Formula  Space group  Case  Method  Remark  Result  expt.
Co(0001) contact to single-layer α-In2Se3 (octahedral In down)  -  -  r2SCAN+rVV10 with HSE06 band edges  the sheet didn't stay whole; this method failed a lab check: a barrier's change between two contacts, against spectra  Schottky barrier to the conduction band -0.272 eV; Schottky barrier to the valence band 1.81 eV  -
tetragonal MnCuAu  I4mm, tetragonal  -  DFT (r2SCAN)  -  Cu quadrupolar coupling magnitude 9.78 MHz; max. NQR freq. (Cu) 4.89 MHz  -
monoclinic La4FeZn  C2/c, monoclinic  -  DFT (r2SCAN)  -  Vzz(Fe) -1.68 ×10²¹ V/m²; η of the EFG at Fe 0.98; Vzz(Zn) -2.51 ×10²¹ V/m²; η of the EFG at Zn 0.74; Zn quadrupolar coupling magnitude 7.39 MHz; max. NQR freq. (Zn) 2.04 MHz  -
PtCOI2  C2/c  -  r2SCAN+rVV10  -  Vzz(C) -6.24 ×10²¹ V/m²; η of the EFG at C 0.05; Vzz(O) -1.88 ×10²¹ V/m²; η of the EFG at O 0.24; O quadrupolar coupling magnitude 1.16 MHz; max. NQR freq. (O) 0.345 MHz  -
tetragonal Sc4Rh3Cu  P4/mmm, tetragonal  -  DFT (r2SCAN)  60% if the elements aren't told apart  percentage of total facet area from the dominant form in the equilibrium morphology 41.5 %  -
hexagonal LaNiSi  P-6m2, hexagonal  -  DFT (r2SCAN)  -  5d orbital population per La atom (occupied states) 2.2; EF-referenced center of mass of the occupied La 5d partial DOS -2.27 eV; 4f orbital population per La atom (occupied states) 0.2; EF-referenced center of mass of the occupied La 4f partial DOS -1.45 eV; 3d orbital population per Ni atom (occupied states) 8.9; EF-referenced center of mass of the occupied Ni 3d partial DOS -1.80 eV  -
tetragonal C14H18Cl2HgN2  P-4b2, tetragonal  -  hybrid DFT (HSE06)  -  theoretical smallest direct gap 4.35 eV; theoretical band gap with SOC 4.05 eV; theoretical minimum direct band gap with spin-orbit coupling 4.30 eV  -
La3Pd2Cu9  Immm  -  DFT (r2SCAN)  -  bandwidth of hyperbolic dispersion 0.00 eV; mean imaginary dielectric constant ε₂ due to interband transitions at wavelengths of 800 to 2500 nm 43  -
orthorhombic AgBiPtTe3  Pnma, orthorhombic  -  r2SCAN+rVV10  -  formation energy -0.23 eV atom⁻¹  -
monoclinic copper(II) bisulfate  P2_1/c, monoclinic  -  DFT (r2SCAN)  -  first-neighbor distance r(H–O) 1.00 angstrom; first-neighbor distance r(S–O) 1.45 angstrom; first-neighbor distance r(Cu–O) 1.95 angstrom  -
ScNbO4  Cmmm  -1.6% uniaxial strain along [100]  G0W0+BSE  -  binding energy of the first direct exciton 0.595 eV; 589 nm refractive index with excitonic contributions included 2.375  -
triclinic Ca10AlTi8TaSi10O50  P-1, triclinic  -  DFT (r2SCAN)  -  total magnetic moment per atom 0.00 Bohr magnetons per atom  -
monoclinic CrPaS4  C2/c, monoclinic  -  hybrid DFT (HSE06)  -  theoretical band-gap energy 2.09 eV  -
cubic V3Ni  Pm-3n, cubic  v(Ni)[0] defect, Ni-rich limit  DFT (r2SCAN)  -  formation energy of the unrelaxed defect 3.57 eV; ΔM_tot 0.0 Bohr magnetons  -
trigonal Y2ScN3  P-3m1, trigonal  -  HSE06 with spin–orbit coupling  -  conductivity-to-relaxation-time ratio (undoped, a direction, 600 K) 0.00056 ×10¹⁸ per Ω m s; conductivity-to-relaxation-time ratio (undoped, a direction, 900 K) 0.026 ×10¹⁸ per Ω m s; c-axis electrical conductivity per relaxation time σ/τ of the undoped material at 600 K 0.00057 ×10¹⁸ per Ω m s; c-axis electrical conductivity per relaxation time σ/τ of the undoped material at 900 K 0.027 ×10¹⁸ per Ω m s  -
tetragonal zinc difluoride  I-42d, tetragonal  -  r2SCAN+U, scaled to measurement  -  r2SCAN+U-derived photon energy of Mn(II) emission 2.32 eV  -
TiGeSi2O8  Immm  -1.6% biaxial strain in the (001) plane  HSE06+BSE  -  binding energy of the first direct exciton 0.633 eV; 589 nm refractive index with excitonic contributions included 2.078  -
hexagonal Co4RuNi  P-6m2, hexagonal  -  DFT (r2SCAN)  -  density of states N(E) averaged over approximately EF ± 0.2 eV 0.772 states/eV per atom; spin polarisation near the Fermi level -39.78 %; GH 96.17 GPa; VRH Young's modulus 253.4 GPa; single-crystal elastic constant C11 367.6 GPa; single-crystal elastic constant C12 210.2 GPa  -
orthorhombic CaSn2S4  Ama2, orthorhombic  -  r2SCAN+rVV10  -  E_above_hull 81 meV per atom; atomisation energy per atom 4.07 eV atom⁻¹; ρ 3.95 g/cm³; formation energy with SOC -0.997 eV atom⁻¹  -
trigonal PdZrF6  P-31c, trigonal  T/K = 300  DFT (r2SCAN)  -  lattice thermal conductivity (κl) along [100] 2.1 W m-1 K-1; κL along b 2.1 W m-1 K-1; c-axis phonon thermal conductivity kph 3.6 W m-1 K-1  -
Y4PtGe8  Pmm2  -  DFT (r2SCAN)  -  Y 4d partial density of states at the Fermi level per eV per Y atom 0.40; Pt 5d partial density of states at the Fermi level per eV per Pt atom 0.22; Ge 4s partial density of states at the Fermi level per eV per Ge atom 0.024; Ge 4p partial density of states at the Fermi level per eV per Ge atom 0.26  -
orthorhombic Cu4SnS4  Pnma, orthorhombic  -  DFT (r2SCAN)  -  ρ 5.06 g/cm³; E_hull (compound itself excluded from the hull) 55 meV per atom; atomisation energy per atom 3.74 eV atom⁻¹  density 4.86 g/cm³ (β, orthorhombic, from X-rays)
rhombohedral Sr4SnO6  R-3c, rhombohedral  (11-20) facet  DFT (r2SCAN)  -  VBM depth below vacuum 4.15 eV  -
tetragonal ordered BaCdSi0.25Ge0.75  I4mm, tetragonal  -  DFT (PBEsol)  -  single-crystal elastic constant C44 18.77 GPa; Poisson's ratio (Hill) 0.241; longitudinal wave speed cL in a polycrystal 3.320 km/s; isotropic aggregate VS 1.939 km/s; θD from the mean sound velocity 211.7 K  -